DFT results

With DFT (PBEsol), we obtain for the (001) surface of IrAsTe (P213) (6.2 Å film) a surface electron affinity of 4.5 eV. Calculations on InF (#129) with r2SCAN+SOC (remark: The undoped crystal's own electrons and holes change the coefficient by 10 μV/K or more up to 10²¹ per cm³ at 300 K, up to 10²¹ at 600 K and up to 10²¹ at 900 K, and the second set's often at heavier doping and lower temperature too. Those values, of which some even have their sign reversed, hang on the overlap, and on giving electrons and holes the same relaxation time. r2SCAN can close a real gap. HSE06 gives these bands no gap) yield a undoped conductivity over relaxation time (300 K) of 110 ×10¹⁸ per Ω m s, a undoped conductivity over relaxation time (600 K) of 110 ×10¹⁸ per Ω m s and a undoped conductivity over relaxation time (900 K) of 110 ×10¹⁸ per Ω m s. With r2SCAN meta-GGA, we obtain for Sc3ZrN3 (#217) a plasma frequency of 2.02 eV, a rms Fermi velocity of 2.52 ×10⁵ m/s and a resistivity times mean free path of 32.6 ×10⁻¹⁶ Ω m². With r2SCAN+rVV10, we obtain for the (100) surface plane of SrThAsP (#109) a surface ionization energy of 4.0 eV. Calculations on MoNOF7 (#8) with r2SCAN+rVV10 yield a formation energy of -2.0 eV per atom. Calculations on FeIr2Cu (#12) with r2SCAN meta-GGA yield a states at the Fermi level of 0.69 per eV per atom. With r2SCAN+rVV10, we obtain for amorphous Sn12Sb52Te36 (at.%) (remark: a learned potential made the glass; its conductivities tend to be high) a Cahill-Pohl minimum thermal conductivity at 300 K of 0.27 W/(m K), a Cahill-Pohl minimum thermal conductivity at high temperature of 0.28 W/(m K), a longitudinal speed of sound of 2.49 km/s and a transverse speed of sound of 1.36 km/s. Calculations on Hg2(HF)(OH)2F2 (P21) with r2SCAN meta-GGA yield an electronic permittivity by r2SCAN of 3.15.